Simulation summary

HSE06 gives CaAg2RuF8 (P2/m, no. 10) a computed bandgap energy of 2.1 eV.

PBEsol predicts that Hf4GeC2P (11-20) (P-6m2, no. 187) (6.6 Å slab) has a computed bandgap energy of 0.0 eV.